DFT results

* Na4WO5 in P-1: DFT (r2SCAN) cell volume 236.6 Å³, number of atoms in the cell 20, volume per atom 11.83 Å³
* hexagonal Y3Al in P63/mmc: DFT (r2SCAN) volume of the unit cell 220.8 Å³, number of formula units Z 2
* fcc nickel: DFT (PBEsol) unit cell volume (4 atoms) 41.54 Å³, volume per atom 10.38 Å³
* rhombohedral TaVMoC2 in R3m: PET-OMat-S (machine-learned potential) unit cell volume (hexagonal axes, Z = 3) 173.3 Å³, volume per atom 11.56 Å³
* Ba2SrAu6 in P6/mmm: DFT (PBEsol) unit cell volume (9 atoms) 237.7 Å³, volume per atom 26.41 Å³
* triclinic C14H16 in P-1: r²SCAN+rVV10 unit cell volume (Z = 2) 485.4 Å³
* cubic yttrium nitride in Fm-3m: SevenNet-0 (machine-learned potential) unit-cell volume (8 atoms) 119.1 Å³
* orthorhombic EuAl2Ge in Pnma: DFT (r2SCAN) unit cell volume (16 atoms) 345.4 Å³, volume per atom 21.59 Å³
* trigonal divanadium carbide in P-3m1: revPBE unit-cell volume (3 atoms) 33.07 Å³, volume per atom 11.02 Å³
* Rb2PbBr2I2 in I4/mmm: WC volume of the conventional unit cell (Z = 2) 609.7 Å³
* tetragonal antimony in P4/mmm: MACE-MPA-0 (machine-learned potential) conventional cell volume 29.97 Å³, number of atoms in the cell 1
* rhombohedral silver chromium diselenide in R3m: DFT (PBE) cell volume V (hexagonal axes) 257.1 Å³, number of atoms in the cell 12
* hexagonal Cs2TiPCl in P-6m2: DFT (PBEsol) cell volume (Z = 1) 178.9 Å³
* trigonal Zn3SSeTe in P3m1: rSCAN unit cell volume (6 atoms) 139.9 Å³
* orthorhombic yttrium(III) telluride in Immm: HSE06+D3 unit cell volume 328.3 Å³, number of formula units Z 2, volume per atom 32.83 Å³
* ScCu3P2 in P-3m1: DFT (r2SCAN) unit cell volume (6 atoms) 83.31 Å³, volume per atom 13.88 Å³